DFT results

We ran DFT (r2SCAN) on Zr6BiSb in Pm-3 and found that its zz component of the Zr electric-field-gradient tensor in its principal axis system is 6.50 ×10²¹ V/m², its asymmetry parameter of the electric field gradient at Zr is 0.13, its magnitude of e²qQ/h at the Zr site is 27.7 MHz, its max. NQR freq. (Zr) is 8.27 MHz, its zz component of the Bi electric-field-gradient tensor in its principal axis system is 0.00 ×10²¹ V/m² and its zz component of the Sb electric-field-gradient tensor in its principal axis system is 0.00 ×10²¹ V/m². When ordered Hf2BiSb0.5As0.5 in P-3m1 is calculated with DFT (r2SCAN), the zz component of the Bi electric-field-gradient tensor in its principal axis system is -7.09 ×10²¹ V/m², the asymmetry parameter of the electric field gradient at Bi is 0.00, the magnitude of e²qQ/h at the Bi site is 72.4 MHz, the max. NQR freq. (Bi) is 12.1 MHz, the zz component of the Sb electric-field-gradient tensor in its principal axis system is 2.88 ×10²¹ V/m² and the asymmetry parameter of the electric field gradient at Sb is 0.00. When YCu3S3 in R-3 is calculated with DFT (r2SCAN), the zz component of the S electric-field-gradient tensor in its principal axis system is 0.89 ×10²¹ V/m², the asymmetry parameter of the electric field gradient at S is 0.38, the magnitude of e²qQ/h at the S site is 1.49 MHz and the max. NQR freq. (S) is 0.763 MHz. When La3CuZn2 in P4/mmm is calculated with DFT (r2SCAN), the zz component of the Cu electric-field-gradient tensor in its principal axis system is -0.47 ×10²¹ V/m², the asymmetry parameter of the electric field gradient at Cu is 0.00, the magnitude of e²qQ/h at the Cu site is 2.53 MHz, the max. NQR freq. (Cu) is 1.26 MHz, the zz component of the Zn electric-field-gradient tensor in its principal axis system is 0.33 ×10²¹ V/m² and the asymmetry parameter of the electric field gradient at Zn is 0.00. When Pd2Pt3Al2 in C2/m is calculated with DFT (r2SCAN), the zz component of the Pd electric-field-gradient tensor in its principal axis system is 5.37 ×10²¹ V/m², the asymmetry parameter of the electric field gradient at Pd is 0.16, the magnitude of e²qQ/h at the Pd site is 85.7 MHz, the max. NQR freq. (Pd) is 25.6 MHz, the zz component of the Al electric-field-gradient tensor in its principal axis system is 1.64 ×10²¹ V/m² and the asymmetry parameter of the electric field gradient at Al is 0.03. We ran r2SCAN+rVV10 on RbAgMg2Br6 in C2/c and found that its zz component of the Rb electric-field-gradient tensor in its principal axis system is -2.97 ×10²¹ V/m², its asymmetry parameter of the electric field gradient at Rb is 0.12, its magnitude of e²qQ/h at the Rb site is 9.57 MHz, its max. NQR freq. (Rb) is 4.80 MHz, its zz component of the Ag electric-field-gradient tensor in its principal axis system is -6.15 ×10²¹ V/m² and its asymmetry parameter of the electric field gradient at Ag is 0.02. We ran r2SCAN+rVV10 on C12H12O6P2Pb in C2/c and found that its zz component of the Pb electric-field-gradient tensor in its principal axis system is -7.09 ×10²¹ V/m², its asymmetry parameter of the electric field gradient at Pb is 0.51, its zz component of the P electric-field-gradient tensor in its principal axis system is 3.53 ×10²¹ V/m² and its asymmetry parameter of the electric field gradient at P is 0.42. When Y5ScRh6 in Cmmm is calculated with DFT (r2SCAN), the zz component of the Sc electric-field-gradient tensor in its principal axis system is 0.15 ×10²¹ V/m², the asymmetry parameter of the electric field gradient at Sc is 0.47, the magnitude of e²qQ/h at the Sc site is 0.797 MHz and the max. NQR freq. (Sc) is 0.167 MHz. When YHBr2 in R3m is calculated with r2SCAN+rVV10, the zz component of the Y electric-field-gradient tensor in its principal axis system is 4.59 ×10²¹ V/m², the asymmetry parameter of the electric field gradient at Y is 0.00, the zz component of the H electric-field-gradient tensor in its principal axis system is -0.49 ×10²¹ V/m², the asymmetry parameter of the electric field gradient at H is 0.00, the magnitude of e²qQ/h at the H site is 0.034 MHz and the max. NQR freq. (H) is 0.026 MHz. We ran DFT (r2SCAN) on Sr2Zn5In in Cmcm and found that its zz component of the In electric-field-gradient tensor in its principal axis system is 8.39 ×10²¹ V/m², its asymmetry parameter of the electric field gradient at In is 0.25, its magnitude of e²qQ/h at the In site is 157 MHz and its max. NQR freq. (In) is 26.0 MHz. When Cs4La3PaS8 in R-3m is calculated with r2SCAN+rVV10, the zz component of the La electric-field-gradient tensor in its principal axis system is 7.28 ×10²¹ V/m², the asymmetry parameter of the electric field gradient at La is 0.10, the magnitude of e²qQ/h at the La site is 36.3 MHz and the max. NQR freq. (La) is 7.76 MHz. We ran DFT (r2SCAN) on HgIr2S4 in Fd-3m and found that its zz component of the S electric-field-gradient tensor in its principal axis system is 1.06 ×10²¹ V/m², its asymmetry parameter of the electric field gradient at S is 0.00, its magnitude of e²qQ/h at the S site is 1.77 MHz and its max. NQR freq. (S) is 0.885 MHz. We ran r2SCAN+rVV10 on CsK4AuAs2 in P63/mmc and found that its zz component of the Cs electric-field-gradient tensor in its principal axis system is 6.24 ×10²¹ V/m², its asymmetry parameter of the electric field gradient at Cs is 0.00, its magnitude of e²qQ/h at the Cs site is 0.517 MHz, its max. NQR freq. (Cs) is 0.111 MHz, its zz component of the As electric-field-gradient tensor in its principal axis system is 8.71 ×10²¹ V/m² and its asymmetry parameter of the electric field gradient at As is 0.00. When LiTl2YCl6 in P21/c is calculated with r2SCAN+rVV10, the zz component of the Y electric-field-gradient tensor in its principal axis system is 0.34 ×10²¹ V/m² and the asymmetry parameter of the electric field gradient at Y is 0.68. We ran r2SCAN+rVV10 on C18H48GeSi4 in R3 and found that its zz component of the Ge electric-field-gradient tensor in its principal axis system is -0.98 ×10²¹ V/m², its asymmetry parameter of the electric field gradient at Ge is 0.00, its magnitude of e²qQ/h at the Ge site is 4.66 MHz and its max. NQR freq. (Ge) is 0.777 MHz. We ran r2SCAN+U on MgNi2O4 in I41/amd and found that its zz component of the Mg electric-field-gradient tensor in its principal axis system is -0.59 ×10²¹ V/m², its asymmetry parameter of the electric field gradient at Mg is 0.00, its magnitude of e²qQ/h at the Mg site is 2.82 MHz, its max. NQR freq. (Mg) is 0.845 MHz, its zz component of the Ni electric-field-gradient tensor in its principal axis system is -4.79 ×10²¹ V/m² and its asymmetry parameter of the electric field gradient at Ni is 0.31. We ran r2SCAN+rVV10 on Na2SrNpTe4 in P2/m and found that its zz component of the Sr electric-field-gradient tensor in its principal axis system is 1.56 ×10²¹ V/m², its asymmetry parameter of the electric field gradient at Sr is 0.74, its magnitude of e²qQ/h at the Sr site is 11.5 MHz and its max. NQR freq. (Sr) is 1.83 MHz. When Au2Zn in Cmcm is calculated with DFT (r2SCAN), the zz component of the Zn electric-field-gradient tensor in its principal axis system is 1.76 ×10²¹ V/m², the asymmetry parameter of the electric field gradient at Zn is 0.88, the magnitude of e²qQ/h at the Zn site is 5.20 MHz and the max. NQR freq. (Zn) is 1.40 MHz. We ran DFT (r2SCAN) on y-Y2Si2O7 and found that its zz component of the Y electric-field-gradient tensor in its principal axis system is 4.68 ×10²¹ V/m² and its asymmetry parameter of the electric field gradient at Y is 0.78. When Cu2CdSn3S8 in R-3m is calculated with DFT (r2SCAN), the zz component of the Cu electric-field-gradient tensor in its principal axis system is 8.10 ×10²¹ V/m², the asymmetry parameter of the electric field gradient at Cu is 0.00, the magnitude of e²qQ/h at the Cu site is 43.1 MHz, the max. NQR freq. (Cu) is 21.5 MHz, the zz component of the Cd electric-field-gradient tensor in its principal axis system is -2.20 ×10²¹ V/m² and the asymmetry parameter of the electric field gradient at Cd is 0.00. When Rb2USb2Se6 in C2/m is calculated with r2SCAN+rVV10, the zz component of the Rb electric-field-gradient tensor in its principal axis system is -4.53 ×10²¹ V/m², the asymmetry parameter of the electric field gradient at Rb is 0.16, the magnitude of e²qQ/h at the Rb site is 14.6 MHz, the max. NQR freq. (Rb) is 7.34 MHz, the zz component of the Sb electric-field-gradient tensor in its principal axis system is -3.29 ×10²¹ V/m² and the asymmetry parameter of the electric field gradient at Sb is 0.32. When MnCoSi in P-62m is calculated with DFT (r2SCAN), the zz component of the Mn electric-field-gradient tensor in its principal axis system is -1.21 ×10²¹ V/m², the asymmetry parameter of the electric field gradient at Mn is 0.08, the magnitude of e²qQ/h at the Mn site is 9.66 MHz, the max. NQR freq. (Mn) is 2.89 MHz, the zz component of the Co electric-field-gradient tensor in its principal axis system is 1.89 ×10²¹ V/m² and the asymmetry parameter of the electric field gradient at Co is 0.84. We ran DFT (r2SCAN) on TiNbZn in P4/nmm and found that its zz component of the Ti electric-field-gradient tensor in its principal axis system is 1.46 ×10²¹ V/m², its asymmetry parameter of the electric field gradient at Ti is 0.00, its magnitude of e²qQ/h at the Ti site is 8.71 MHz, its max. NQR freq. (Ti) is 1.87 MHz, its zz component of the Nb electric-field-gradient tensor in its principal axis system is 3.97 ×10²¹ V/m² and its asymmetry parameter of the electric field gradient at Nb is 0.00. When Fr2NaBiI6 in Fm-3m is calculated with r2SCAN+rVV10, the zz component of the Fr electric-field-gradient tensor in its principal axis system is 0.00 ×10²¹ V/m², the zz component of the Na electric-field-gradient tensor in its principal axis system is 0.00 ×10²¹ V/m², the zz component of the Bi electric-field-gradient tensor in its principal axis system is 0.00 ×10²¹ V/m², the zz component of the I electric-field-gradient tensor in its principal axis system is 35.8 ×10²¹ V/m², the asymmetry parameter of the electric field gradient at I is 0.00 and the magnitude of e²qQ/h at the I site is 595 MHz.